Calculated properties

crystal	symmetry	case	functional	share of Sr d at the top of a free layer's filled states [%]	share of Bi s at the bottom of a free layer's empty states [%]	share of Bi p at the bottom of a free layer's empty states [%]	share of O s at the bottom of a free layer's empty states [%]	share of O p at the bottom of a free layer's empty states [%]	share of Sr s at the bottom of a free layer's empty states [%]
SrBi2O4	C2/m, #12	orbitals: Bi O Sr	r2SCAN+rVV10	1	0.00	66	13	13	0.00